First-principles data

Crystal, Space group, Case, Method, Remark, Result
nickeline (NiAs), "P63/mmc, no. 194", -, r²SCAN, -, magnetic moment per atom 0.00 μB/atom
glassy W0.5Ir0.4Ta0.1, -, -, r²SCAN, a learned potential made the glass; this method failed its lab check, total thermal conductivity at 100 K 1.99 W/m·K; total thermal conductivity at 150 K 2.80 W/m·K; total thermal conductivity at 200 K 3.58 W/m·K; total thermal conductivity at 250 K 4.35 W/m·K; total thermal conductivity at 400 K 6.71 W/m·K; total thermal conductivity at 500 K 8.32 W/m·K
N3 Sr2 V1, "Cmce, no. 64", -, r²SCAN, -, calculated smallest valence-to-conduction band separation at the same k-point 1.83 eV
C12H8F6O3, P-1, -, r²SCAN+rVV10 shifted to the HSE06 gap, -, n(589 nm) at 46° from the a axis 1.48; 589 nm refractive index for polarization 26° off the c-axis 1.75; n(589 nm) at 48° from the a axis 1.88
C17H12ClNO, "P-1, no. 2", -, r²SCAN+rVV10, -, absolute value of the nuclear quadrupole coupling constant of nitrogen 2.13 MHz; highest zero-field quadrupole resonance frequency of the N nuclei 1.95 MHz; V_zz at the Cl nucleus 34.3 ×10²¹ V/m²; Cl quadrupolar asymmetry parameter η_Q 0.12; absolute value of the nuclear quadrupole coupling constant of chlorine 67.8 MHz; highest zero-field quadrupole resonance frequency of the Cl nuclei 34.0 MHz
Ca1 Mn1 O6 Sr1 Ti1, "P4mm, no. 99", -, r²SCAN, -, site-averaged Mn spin moment (incl. induced contributions) 2.94 μ_B
KNaPb2Br6, R3, -, r²SCAN+rVV10, -, mean Bader atomic volume of potassium 21.6 Å^3; mean Bader atomic volume of sodium 10.0 Å^3; mean Bader atomic volume of lead 25.7 Å^3; mean Bader atomic volume of bromine 43.0 Å^3
4H-SiC channel with an a-Y0.9B0.1O1.5 dielectric, -, -, r²SCAN with hybrid band edges, a learned potential made the glass; this method failed a lab check: barrier for electrons, ΔE_c (Y0.9B0.1O1.5 minus 4H-SiC) 0.328 eV
Cs2 F5 O1 Tl1 V1, "I4mm, no. 107", -, r²SCAN+U, -, magnetic moment per atom 0.10 μB/atom
Cr1 F6 Mg1, "R-3, no. 148", -, r²SCAN+U, -, effective mass of electrons in the (001) plane 8.3 mₑ; effective mass of electrons along the crystallographic c axis 9.1 mₑ
Ga1 Ir5 Zr2, "Pbam, no. 55", -, r²SCAN, -, imaginary part of the interband dielectric function at 0.5 eV 52; imaginary part of the interband dielectric function at 0.75 eV 42; imaginary part of the interband dielectric function at 1 eV 34; imaginary part of the interband dielectric function at 1.25 eV 28; imaginary part of the interband dielectric function at 1.5 eV 26; imaginary part of the interband dielectric function at 2 eV 22
double perovskite Sr2YTaO6, -, Ni at the Ta position (Ni_Ta), r²SCAN with HSE06 band edges, further charges may be stable, zero-phonon line for hole capture in charge state -2 2.96 eV; E_rel (h⁺ capture at q = -2) 1.01 eV; average vibrational quantum for hole capture by a center of charge -2 58 meV; lower bound on the electron–phonon coupling strength (Huang–Rhys S) for hole capture at defect charge -2 17.3; classical activation barrier to radiationless hole capture at a centre of charge -2 0.93 eV; PL band maximum ħω_max for radiative capture of a VBM hole in charge state -2 1.94 eV
La2 N3 Ru1(1 0 1) surface, "C2/c, no. 15", -, r²SCAN+rVV10, -, surface energy per unit area 1.24 J/m^2
Na4GeO4, P-1, -, r²SCAN, -, formation energy per atom -1.87 eV per atom
Ga4 Ti2 Zr1, "I4/mmm, no. 139", -, r²SCAN, -, ω_p 3.89 eV; rms electron group velocity at E_F 3.96 ×10⁵ m/s; λ × ρ_0 13.5 ×10⁻¹⁶ Ω m²; min. plasma freq. 3.22 eV; ħω_p (max) 4.96 eV; resistivity scaling figure of merit ρλ for the best axis 8.88 ×10⁻¹⁶ Ω m²
Zn (0001)/TaSi2 (10−11) interface, -, -, r²SCAN+rVV10, -, "work of separation W_sep 2.06 J/m^2; min(W_sep, 2γ_metal) 1.15 J/m^2; wetting angle 0 °; interlayer distance at the interface 1.47 Å"